Crystal; Space group; Method; Result
Cs₂ClBr; Fm-3m; r2SCAN meta-GGA; "unit cell volume 609.2 Å³; number of formula units Z 4"
SrFeRhSi₂; I-4m2; r2SCAN meta-GGA; "cell volume V 176.6 Å³; number of formula units Z 2"
ZnSn2Sb2; C2/m; r2SCAN+rVV10; "cell volume 640.4 Å³; number of atoms in the cell 20"
Sc3BBi; Pm-3m; DFT (PBEsol); "conventional cell volume (5 atoms) 99.27 Å³; volume per atom 19.85 Å³"
zinc-blende ScN; F-43m; HSE06 hybrid DFT; cell volume V (8 atoms) 115.0 Å³
HfV3Si2C2; P3m1; r2SCAN meta-GGA; cell volume (8 atoms) 97.70 Å³
TlSbF6; R-3; DFT (PBE); "volume of the conventional unit cell (hexagonal axes) 445.0 Å³; number of formula units Z 3"
Y₂BeSi₂; Amm2; r2SCAN meta-GGA; "volume of the unit cell 385.2 Å³; number of formula units Z 4; volume per atom 19.26 Å³"
In₃BP₂Sb₂; Cm; DFT (PBEsol); "volume of the conventional unit cell (Z = 2) 402.5 Å³; volume per atom 25.15 Å³"
stannite Cu2CdSnSe4; I-42m; DFT (PBEsol); volume of the conventional unit cell (16 atoms) 385.3 Å³
Sn3Pb2Si3; P3m1; WC; "cell volume V (8 atoms) 245.5 Å³; volume per atom 30.69 Å³"
Ca₂ZnP; Amm2; r2SCAN meta-GGA; "cell volume V 187.0 Å³; number of atoms in the cell 8"
Mg₃IrNi₂In₃; P-62m; r2SCAN meta-GGA; cell volume V (Z = 1) 153.4 Å³
tricopper arsenide; Pm-3m; HSE06 hybrid DFT; "unit cell volume (Z = 1) 96.92 Å³; volume per atom 24.23 Å³"
In₄SbAsP₂; P-42m; PET-OMat-S (machine-learned potential); "unit-cell volume 237.1 Å³; number of formula units Z 1"
TaTiW₄Mo₂; P-4m2; r2SCAN meta-GGA; cell volume V (Z = 1) 127.8 Å³